DFT results

When Zr3RuRh2 (P4/mmm, #123) is calculated with r2SCAN, the states at the Fermi level is 0.77 per eV per atom.
When HfPd6Cu5 (Cmmm) is calculated with r2SCAN, the states at the Fermi level is 0.32 per eV per atom.
We ran r2SCAN on Ba4CuZn2Si20 (Ama2) and found that its states at the Fermi level is 0.18 per eV per atom.
We ran r2SCAN on V6WAl (Pm-3, #200) and found that its states at the Fermi level is 0.91 per eV per atom.
When PrZn3 (Pnma) is calculated with r2SCAN, the states at the Fermi level is 0.62 per eV per atom.
We ran r2SCAN on PrSi2 (I41/amd) and found that its states at the Fermi level is 0.46 per eV per atom.
We ran r2SCAN+U on rutile MoO2 (P42/mnm) and found that its states at the Fermi level is 0.098 per eV per atom.
We ran r2SCAN on Ba6Ga2O (P21/c, #14) and found that its states at the Fermi level is 0.75 per eV per atom.
When Mo2CrB2 (P4/mbm) is calculated with r2SCAN, the states at the Fermi level is 0.44 per eV per atom.
We ran r2SCAN on Y2ScIr2 (P4/mbm) and found that its states at the Fermi level is 0.56 per eV per atom.
When Zr2CuAu (P4mm, #99) is calculated with r2SCAN, the states at the Fermi level is 0.54 per eV per atom.
When La2RhIr3Si4 (P-4m2, #115) is calculated with r2SCAN, the states at the Fermi level is 0.38 per eV per atom.
When SrZrCu4Al2 (P-6m2, #187) is calculated with r2SCAN, the states at the Fermi level is 0.37 per eV per atom.
When Pd5Ga2Ge (Pbam, #55) is calculated with r2SCAN, the states at the Fermi level is 0.38 per eV per atom.
When HfCu4In (F-43m, #216) is calculated with r2SCAN, the states at the Fermi level is 0.50 per eV per atom.
When LaAu4Ge2 (Cmmm, #65) is calculated with r2SCAN, the states at the Fermi level is 0.29 per eV per atom.
We ran r2SCAN on Mg2RuIrSn4 (Amm2, #38) and found that its states at the Fermi level is 0.33 per eV per atom.
We ran r2SCAN on La3Fe7Ga2 (R-3m, #166) and found that its states at the Fermi level is 0.61 per eV per atom.
We ran r2SCAN on Ce2GeNbN5 (Cmc21) and found that its states at the Fermi level is 0.47 per eV per atom.
We ran r2SCAN on ScMgPd4Sn2 (R-3m, #166) and found that its states at the Fermi level is 0.42 per eV per atom.
When MgPd8In2 (C2/m, #12) is calculated with r2SCAN, the states at the Fermi level is 0.35 per eV per atom.
When Mg6Pt2Ag (P-3m1, #164) is calculated with r2SCAN, the states at the Fermi level is 0.35 per eV per atom.
When CoNiZn6 (I4/mmm, #139) is calculated with r2SCAN, the states at the Fermi level is 0.29 per eV per atom.
When Sr2Pt3CuGa4 (P-4m2, #115) is calculated with r2SCAN, the states at the Fermi level is 0.44 per eV per atom.
When Mg6In5 (Cmmm, #65) is calculated with r2SCAN, the states at the Fermi level is 0.39 per eV per atom.
We ran r2SCAN on Ti4Ta2NbMo2 (P-1, #2) and found that its states at the Fermi level is 1.15 per eV per atom.
We ran r2SCAN on Ca2MgPd5Zn2 (P4/mbm) and found that its states at the Fermi level is 0.41 per eV per atom.
When Mg3WN3 (Cmcm) is calculated with r2SCAN, the states at the Fermi level is 0.037 per eV per atom.
We ran r2SCAN on Sr3RhZn3 (C2/m, #12) and found that its states at the Fermi level is 0.62 per eV per atom.
When Ta4Cr2Al3C3 (C2/c, #15) is calculated with r2SCAN, the states at the Fermi level is 0.31 per eV per atom.
We ran r2SCAN on CaMg6Al (Amm2) and found that its states at the Fermi level is 0.45 per eV per atom.
When Mn4GeAs3 (Pmm2, #25) is calculated with r2SCAN, the states at the Fermi level is 0.40 per eV per atom.